Calculated properties

crystal & symmetry & method & result \\
\hline
NpNCl & P4/nmm & r²SCAN & cell volume 105.5 Å³; number of atoms in the cell 6 \\
La-Cu-Zn compound LaCu$_{4}$Zn$_{2}$ & Pnma & r2SCAN+rVV10 & cell volume 429.2 Å³; number of formula units Z 4 \\
erbium silicide (Er$_{5}$Si$_{3}$) & P6$_{3}$/mcm & r²SCAN & cell volume 376.5 Å³; number of formula units Z 2 \\
rock-salt sodium fluoride & Fm$\bar{3}$m & PW91 & cell volume (8 atoms) 103.2 Å³ \\
Cd2LaAuTe4 & P2/m & PBEsol & cell volume (8 atoms) 227.5 Å³ \\
Pt-Cu-Al compound Pt$_{2}$Cu$_{3}$Al$_{5}$ & P4/mmm & SevenNet-l3i5 (machine-learned potential) & cell volume (10 atoms) 137.8 Å³ \\
beryllium zinc selenide (BeZn$_{3}$Se$_{4}$) & P$\bar{4}$3m & PBEsol & cell volume 166.8 Å³; number of atoms in the cell 8 \\
Li-Zr-Ni-In compound LiZrNiIn & F$\bar{4}$3m & r²SCAN & cell volume 251.7 Å³; number of atoms in the cell 16 \\
Ga$_{2}$AlP$_{2}$As & Cm & PBEsol & cell volume (12 atoms) 252.3 Å³ \\
magnesium mercury zinc selenide (Mg$_{2}$HgZnSe$_{4}$) & I$\bar{4}$ & HSE12s & cell volume 416.4 Å³; number of formula units Z 2 \\
HoCrO$_{4}$Br & C2/m & r²SCAN & cell volume (Z = 4) 455.3 Å³; volume per atom 16.26 Å³ \\
Cu$_{4}$Sb$_{6}$N$_{12}$O & I$\bar{4}$3m & r²SCAN & cell volume (Z = 2) 707.3 Å³ \\
witherite (barium carbonate) & Pnma & r²SCAN & cell volume 305.2 Å³; number of formula units Z 4 \\
Ti-Ir-Pt compound Ti$_{4}$IrPt & P4/mmm & r²SCAN & cell volume 93.26 Å³; number of formula units Z 1; volume per atom 15.54 Å³ \\
GaAl$_{4}$AsSb$_{4}$ & R3m & r²SCAN & cell volume (hexagonal axes) 844.3 Å³; number of formula units Z 3 \\
Y3Sc & P63/mmc & r²SCAN & cell volume 251.4 Å³; number of atoms in the cell 8 \\